Simulation summary

Q: What does r²SCAN give for NbPdPtAl (P4mm)?
A: The resistivity times mean free path along worst axis is 14.9 ×10⁻¹⁶ Ω m².

Task: estimate the r2SCAN+U result for VP<sub>2</sub>O<sub>7</sub> (P-1).
Answer: electron mass (at 4° from a) 3.4 m_e, electron mass (at 7° from the normal to the ab plane) 11 m_e and electron mass (at 16° from b) 27 m_e

Task: estimate the HSE06 result for a sheet of Mn2SSe2 (two layers, parallel, Se over S).
Answer: density of states within about 0.2 eV of the Fermi level 0.198 states/eV per atom, spin polarisation near the Fermi level 100 % and largest spin moment on one atom 4.218 μB

Q: What does r²SCAN give for LaMg<sub>2</sub>Ag<sub>2</sub>Sn<sub>2</sub> (R-3m)?
A: The quadrupole coupling size (Mg) is 2.12 MHz, the highest NQR line (Mg) is 0.637 MHz, the field gradient Vzz (Ag) is 0.41 ×10²¹ V/m², the field gradient's asymmetry (Ag) is 0.00, the field gradient Vzz (Sn) is 3.37 ×10²¹ V/m² and the field gradient's asymmetry (Sn) is 0.00.

Q: What does r²SCAN give for Rh2NiSn (I4/mmm)?
A: The reflectance (450 nm) is 56 %, the reflectance (550 nm) is 61 %, the reflectance (633 nm) is 60 % and the reflectance (650 nm) is 60 %.

Task: estimate the r2SCAN+rVV10 result for Nb<sub>2</sub>PtSe<sub>6</sub> (C2/m).
Answer: calculated band gap with spin-orbit coupling 0.00 eV

Task: estimate the r²SCAN result for Nb<sub>2</sub>VSi<sub>2</sub> (P4/mbm).
Answer: absorption of a small sphere in water (400 to 700 nm) 13 μm²/μm³ and absorption of a small sphere in water (700 to 1350 nm) 4.4 μm²/μm³

Task: estimate the r2SCAN+U result for NiVO<sub>3</sub> (P-1) (at a temperature of 300 K).
Answer: lattice thermal conductivity 12 W/(m K), isotopically pure lattice thermal conductivity 12 W/(m K), lattice thermal conductivity in 100 nm grains 7.5 W/(m K), lattice thermal diffusivity 3.9 mm²/s, isochoric heat capacity 3.16 MJ/(m³ K) and heat capacity weighted anharmonic linewidth percent of frequency 1.8

Task: estimate the r²SCAN result for La<sub>2</sub>Mo<sub>2</sub>O<sub>9</sub> (P1) (remark: signs depend on the cell's orientation).
Answer: piezoelectric strain coefficient (d11) -4.2 pC/N, piezoelectric strain coefficient (d12) -2.4 pC/N, piezoelectric strain coefficient (d13) 0.5 pC/N, piezoelectric strain coefficient (d14) -3.4 pC/N, piezoelectric strain coefficient (d15) -14.1 pC/N and piezoelectric strain coefficient (d16) -7.0 pC/N

Q: What does r²SCAN give for Na<sub>7</sub>O<sub>2</sub>Br<sub>3</sub> (I4/mmm)?
A: The energy above hull is 1 meV/atom, the cohesive energy is 3.03 eV/atom and the density is 2.96 g/cm³.

Q: What does r²SCAN give for Ba<sub>3</sub>Pb<sub>2</sub>(BO<sub>3</sub>)<sub>3</sub>Br (C222<sub>1</sub>) (remark: signs depend on the cell's orientation)?
A: The Pockels coefficient (r52) is 0.46 pm/V, the Pockels coefficient (r41) is 0.44 pm/V and the Pockels coefficient (r63) is 0.02 pm/V.

Task: estimate the r²SCAN result for oxyapatite (Ca<sub>10</sub>O(PO<sub>4</sub>)<sub>6</sub>).
Answer: density 3.09 g/cm³

Task: estimate the r²SCAN result for Hf<sub>4</sub>AuGeC<sub>2</sub> (P-6m2) (+3% biaxial strain parallel to (0001)).
Answer: density of states within about 0.2 eV of the Fermi level 0.441 states/eV per atom, energy relative to the unstrained cell 26.76 meV/atom and mean in-plane stress, positive in tension 8.283 GPa

Task: estimate the r²SCAN result for LaAg<sub>2</sub> (Imma).
Answer: resistivity rise at 300 K 0.34 % per K, resistivity at 77 K 10 μΩ cm, resistivity of 8nm wire along best of three axes at 300 K 49 μΩ cm, current weighted mean free path at 300 K 3.9 nm, Drude lifetime at 300 K 7.1 fs and electronic thermal conductivity by Wiedemann Franz at 300 K 16 W/(m K)

Q: What does r²SCAN give for TiFeRuGe (F-43m)?
A: The gap slope with pressure is 1.9 meV/GPa, the calculated gap slope with log volume is -0.46 eV, the calculated least direct gap slope with log volume is -0.57 eV and the hydrostatic bulk modulus is 237 GPa.

Q: What does r²SCAN give for LaCu<sub>2</sub>Ga<sub>2</sub> (I4/mmm)?
A: The states at the Fermi level per eV per atom of its element (La 5d) is 1.05, the states at the Fermi level per eV per atom of its element (La 4f) is 0.082, the states at the Fermi level per eV per atom of its element (Cu 3d) is 0.13, the states at the Fermi level per eV per atom of its element (Ga 4s) is 0.052 and the states at the Fermi level per eV per atom of its element (Ga 4p) is 0.52.